Calculated properties

MgZn2Ga (Cmcm) | r2SCAN | volume of the unit cell: 268.0 Å³ | number of atoms in the cell: 16